DFT results

tetragonal RaTeI [P4bm] (gap: HSE06, wavelength: 589, thickness: 500) was studied in r2SCAN with spin-orbit coupling, by independent particles and with the shift to HSE06's gap, where its spread of the onset of absorption between polarisations with spin-orbit coupling equals 1.51 eV, its limiting solar efficiency of a film 500 nm thick with spin-orbit coupling equals 31.0 % and its electronic permittivity by independent particles with spin-orbit coupling equals 7.56.